* SrTiP2O8 (space group C2/c), Cl(O) center (site 4 of 4), 6.25% Cl doping: B3LYP total spin magnetic moment of the cell 1 μB, largest on-site spin moment 0.771 μB
* La$_3$Si$_2$O$_8$Cl (space group C2/c): DFT-r2SCAN linear pressure coefficient of E$_g$ 61.7 meV/GPa, calculated volume deformation potential of the band gap a$_V$ -6.50 eV, calculated a$_V$ (lowest direct gap) -6.28 eV, modulus of hydrostatic compression 105 GPa
* SrMg9In3 (space group C2/m): DFT-r2SCAN σ$_{abs}$/V for a small spherical nanoparticle in water at λ = 400–700 nm 9.3 μm²/μm³, σ$_{abs}$/V for a small spherical nanoparticle in water at λ = 700–1350 nm 2.4 μm²/μm³
* Li$_2$O (space group Pnma), at 12 GPa: DFT (LDA) calculated energy band gap 6.91 eV; vs measured: Li2O (Fm-3m) at ambient pressure: band gap 8.0 eV (single crystal)
* La$_3$Pt$_4$Zn$_2$ (space group C2/m): DFT-r2SCAN imaginary part of the interband dielectric function at 3 eV 15, imaginary part of the interband dielectric function at 5 eV 7.4
* PrTaO$_4$ (space group P2$_1$/c): DFT-r2SCAN per-axis rms displacement of Pr atoms from equilibrium at 0 K 0.033 angstrom, per-axis rms displacement of Ta atoms from equilibrium at 0 K 0.028 angstrom, per-axis rms displacement of O atoms from equilibrium at 0 K 0.056 angstrom
* Au$_5$In$_2$Sb$_2$ (space group P$\bar{1}$): DFT-r2SCAN σ$_{abs}$/V for a small spherical nanoparticle in water at λ = 400–700 nm 9.4 μm²/μm³, σ$_{abs}$/V for a small spherical nanoparticle in water at λ = 700–1350 nm 1.9 μm²/μm³
* TlCaSBr (space group R3m): r2SCAN+rVV10 shifted to the HSE06 gap refractive index n (λ → ∞) 2.22, high-frequency dielectric constant 4.94, 589 nm refractive index 2.34, optical anisotropy Δn in the long-wavelength limit 0.031, optical anisotropy Δn (589 nm) 0.029, Abbe value 14
* NaLiMoCl$_6$ (space group P$\bar{3}$1c): r2SCAN+U μ_0M_s 0.11 T
* In$_3$AlSe$_6$ (space group R3), +1.5% biaxial strain in the (0001) plane: SevenNet-0 (machine-learned potential) lowest ω$_{opt}$(Γ) (< 0 if imaginary) 24.72 1/cm
* Ba$_2$Au$_3$ZnSb$_4$ (space group P$\bar{4}$m2): r2SCAN+rVV10 D(E$_F$) with spin-orbit interaction 0.22 per eV per atom
* TiTa$_4$S$_{10}$ (space group R3m): r2SCAN+rVV10 G-modulus 29.9 GPa, modulus of elasticity 75.3 GPa, Poisson ratio 0.26, ρ 6.17 g cm⁻³, modulus of hydrostatic compression 37.6 GPa, universal elastic anisotropy index 6.4
* Mn2FeSn (space group F-43m): DFT-PBEsol (remark: doubtful) incompressibility 155 GPa
* ZrTi4Se10 (space group P-3m1), neutral Ti vacancy (site 1 of 2), 45-atom cell: r2SCAN+D3(BJ) DOS within ~0.4 eV of E$_F$ 0.374 states/eV per atom
* Hg$_2$Zn$_4$S$_5$Se (space group R3m), +2% biaxial strain in the (0001) plane, other dimensions held: DFT-HSE06 lowest ω$_{opt}$(Γ) (< 0 if imaginary) 24.53 1/cm
* Ga$_3$AlP$_2$Sb$_2$ (space group R3m), +2.4% uniaxial strain along [11-20]: DFT-PBEsol (remark: without LO-TO splitting) highest phonon wavenumber at q = 0 (without LO–TO splitting) 424 1/cm